[LDA] ordered Sn₀.₅Ge₀.₅S (Cm, #8) (remark: doubtful: it includes the strain energy of another functional's geometry): enthalpy of formation = -0.43 eV/atom
[r2SCAN shifted to the HSE06 gap] BP (R3̄m, #166): calculated optical absorption onset relative to E_g = 2.03 eV, absorption threshold for vertical transitions at α = 10 μm⁻¹ = 4.06 eV, α at 589 nm (direct transitions only) = 0.00 per μm, ideal solar conversion efficiency of a 0.5 micron thick PV cell without phonon-assisted absorption = 0.5 %
[r2SCAN+rVV10 with HSE06 band edges] La₂SiO₅ (010) on top of YOF (0001): hole barrier from La₂SiO₅ into YOF = 0.51 eV, electron barrier from YOF into La₂SiO₅ = 0.09 eV
[MACE-MPA-0 (machine-learned potential)] LiBaOH (P4/nmm, #129): bulk modulus B = 52 GPa
[r2SCAN+rVV10] CdSe₀.₂₅₇S₀.₇₄₃ (F4̄3m, #216), random-alloy phase: volume = 25.9 A^3/atom
[r2SCAN] MgAg₆Ga₈ (R3̄, #148): intensity reflection coefficient at 450 nm = 77 %, intensity reflection coefficient at 550 nm = 76 %, intensity reflection coefficient at 633 nm = 75 %, intensity reflection coefficient at 650 nm = 75 %
[r2SCAN] Sc₄In₃Se (Cmmm, #65), on the lattice of Sc4In3Te: calculated energy gap = 0.00 eV
[r2SCAN] Li₈SiO₆ (P6₃cm, #185) (remark: signs depend on the cell's orientation): ionic contribution to the clamped EO tensor element r33 = 1.15 pm/V, ionic contribution to the clamped EO tensor element r13 = -0.53 pm/V, ionic contribution to the clamped EO tensor element r51 = -0.26 pm/V
[r2SCAN] Y₂Rh₃PtGe₄ (P4̄m2, #115): worst-axis ρ_0λ = 51.6 ×10⁻¹⁶ Ω m²
[r2SCAN+rVV10 shifted to the HSE06 gap] C₁₂H₂₀O₅ (C2, #5): n (λ = 589 nm, E nearly ⊥ ab) = 1.57, n (E ∥ b, λ = 589 nm) = 1.64, refractive index at 589 nm in a direction 6° from the a axis = 1.68
[r2SCAN+U] YCrMoO₆ (P3̄1c, #163): m_e* (DOS) = 1.3 m_e, effective conduction band density of states (300 K) = 3.5e+19 per cm³, spacing of the two lowest conduction bands in the spin channel of the CBM = 0.17 eV, spin splitting between the conduction band edges = 0.17 eV, hole effective mass = 5.4 m_e, m*_DOS,h = 8.5 m_e
[HSEsol] Ca2SnSe4 (Pbam): calculated energy gap = 0.83 eV
[r2SCAN] Ir₂Al₉ (P2₁/c, #14): average on-site harmonic force constant for iridium = 260 N/m, average on-site harmonic force constant for aluminum = 116 N/m
[HSE06] BeSiP₂(001) slab (I4̄2d, #122), a half-occupied layer of P termination above BeSi, from the bulk band edges: surface electron affinity χ = 4.48 eV
[r2SCAN] Ba₂LaAg (P4mm, #99): Ba 5d PDOS at E_F (states/eV/Ba atom) = 0.80, La 5d PDOS at E_F (states/eV/La atom) = 1.06, La 4f PDOS at E_F (states/eV/La atom) = 0.10, Ag 4d PDOS at E_F (states/eV/Ag atom) = 0.050
[r2SCAN+U+rVV10] TlMnH₂Cl₈ (C2/m, #12): enthalpy of formation = -0.86 eV/atom
[r2SCAN] Zr4TiN5 (I4/m): modulus of rigidity = 159 GPa, elastic modulus = 396 GPa
[r2SCAN] ordered Ba₀.₁₂₅Sr₀.₈₇₅ (Fm3̄m, #225): enthalpy of formation = -0.01 eV/atom
[r2SCAN] ZrNi₃Si₂(100) slab (C2/m, #12) (remark: on the first side of (100), O next to Zr, H to Ni and Zr): dissociation barrier of adsorbed H₂O (r2SCAN) = 0.38 eV, E_TS(H₂O dissociation, r²SCAN) = -0.779 eV
[LDA+SOC] UCoP2 (P4/nmm), +1% uniaxial strain along [001]: electronic DOS in a window of about ±0.2 eV centered on the Fermi energy = 1.834 states/eV per atom, max. atomic spin moment m_s = 0.830 μ_B, highest atom-resolved orbital moment m_L in absolute value = 1.122 μ_B
[r2SCAN] BaMg₄Si₂ (Cmmm, #65): enthalpy of formation = -0.27 eV/atom
[r2SCAN+rVV10] ordered CsSe₀.₅S₀.₅ (P2₁/c, #14): ρ = 3.97 g/cm³, energy relative to competing phases = 39 meV per atom, energy of cohesion = 2.96 eV/atom
[r2SCAN] CaAg₂GaAl (Imm2, #44): Ca 3d PDOS at E_F (states/eV/Ca atom) = 0.58, Ag 4d PDOS at E_F (states/eV/Ag atom) = 0.068, Ga 4s PDOS at E_F (states/eV/Ga atom) = 0.049, Ga 4p PDOS at E_F (states/eV/Ga atom) = 0.68, Al 3p PDOS at E_F (states/eV/Al atom) = 0.52
[r2SCAN] Y₆CuS₄ (Cmcm, #63): Drude plasma frequency = 2.54 eV, root mean square (RMS) electron velocity on the Fermi surface = 3.38 ×10⁵ m/s, λ × ρ_0 = 28.3 ×10⁻¹⁶ Ω m², ħω_p,min = 2.02 eV, maximum Drude plasma frequency = 2.93 eV, resistivity–mean free path product along the best axis = 22.1 ×10⁻¹⁶ Ω m²